Simulation summary

When RbFe2As2 [I4/mmm] is calculated with r2SCAN, the unit cell volume (10 atoms) is 204.5 Å³. We ran MACE-MPA-0 (machine-learned potential) on Ba2SnTiO6 [Pmm2] and found that its volume of the unit cell (Z = 1) is 140.0 Å³. We ran r2SCAN on V4InC2As [P-6m2] and found that its volume of the unit cell (Z = 1) is 100.5 Å³. When ScZrN [P-6m2] is calculated with r2SCAN, the unit-cell volume is 95.52 Å³, the number of formula units Z is 2 and the volume per atom is 15.92 Å³. We ran r2SCAN+D3(BJ) on C14H14Cl2CdN2O [P-1] and found that its unit-cell volume is 743.2 Å³ and its number of formula units Z is 2. We ran PET-MAD-S 1.6 (machine-learned potential) on scrutinyite-type tin(IV) oxide and found that its unit cell volume is 142.5 Å³, its number of atoms in the cell is 12 and its volume per atom is 11.87 Å³. When Ti3CN2 [Immm] is calculated with PBEsol, the unit cell volume (Z = 2) is 113.8 Å³. We ran PBEsol on La4Al3GaO12 [R-3] and found that its unit-cell volume (hexagonal axes) is 662.4 Å³ and its number of atoms in the cell is 60.